orthorhombic Ca₃In₃Ga₈ (Immm, no. 71) was studied in r²SCAN, where its volume per atom equals 21.6 Å3/atom. Within r²SCAN, monoclinic Pd₁₂Ag₅Au (C2/m, no. 12) is found to have a volume per atom of 15.7 Å3/atom.